PET-OMAD-S (machine-learned potential) run on GaAlS2Se in Cm finished: lowest q = 0 optical phonon frequency ν_opt (minus sign if imaginary) = 77.03 cm⁻¹
r2SCAN+D3(BJ)-ATM run on Rb2PdTeSe in Imm2 finished: lowest q = 0 optical phonon frequency ν_opt (minus sign if imaginary) = 48.78 cm⁻¹, orientationally averaged electronic relative permittivity εr,∞ = 6.183, long-wavelength refractive index n∞ averaged over polarisation directions = 2.487